L12 Ni₃Si(111) deposited on rhombohedral RbDyS₂(0001) by r2SCAN+rVV10 with HSE06 band edges (remark: this method failed a lab check: a barrier's change between two metals on one substrate; 4f levels left out) => Schottky barrier height for electrons 2.87 eV, Schottky barrier height for holes 0.267 eV
Zr5Te4 on 4H-SiC(000-1) by r2SCAN with HSE06 band edges (remark: this method failed its lab check) => Schottky barrier height for electrons 1.36 eV, Schottky barrier height for holes 1.78 eV
SrSi on β-Ga2O3(010) by r2SCAN with HSE06 band edges (remark: this method failed its lab check) => Schottky barrier height for electrons 0.35 eV, Schottky barrier height for holes 3.84 eV
Fm-3m Al(111) on Pca21 HfO2(210) by r2SCAN+rVV10 with HSE06 band edges (remark: this method failed a lab check: a barrier's change between two metals on one substrate) => Schottky barrier height for electrons 1.75 eV, Schottky barrier height for holes 4.29 eV [expt.: Al on HfO2: Schottky barrier for electrons = 2.3 eV (film, zero-field, Al/HfO2/SiO2/Si stack, internal photoemission)]
P42/mnm IrO2(101) on P42/mnm TiO2(101) by r2SCAN+rVV10 with HSE06 band edges (remark: this method failed a lab check: a barrier's change between two metals on one substrate) => Schottky barrier height for electrons 1.48 eV, Schottky barrier height for holes 1.89 eV
Ga₂AsSb(110)/K interface by r2SCAN with HSE06 band edges (remark: this method failed a lab check: a barrier's change between two contacts on one III–V crystal; this method failed a lab check: a barrier's change between two nitrides or other such compounds on Si or Ge) => Schottky barrier height for electrons 0.03 eV, Schottky barrier height for holes 0.39 eV
P-3m1 Sb2Te(0001) on Pm-3m Sr3BiN(110) by r2SCAN+rVV10 with HSE06 band edges (remark: this method failed a lab check: a barrier's change between two metals on one substrate) => Schottky barrier height for electrons 0.887 eV
AlGaAs₂(110)/Os interface by r2SCAN with HSE06 band edges (remark: this method failed a lab check: a barrier's change between two contacts on one III–V crystal; this method failed a lab check: a barrier's change between two nitrides or other such compounds on Si or Ge) => Schottky barrier height for electrons 0.67 eV, Schottky barrier height for holes 1.07 eV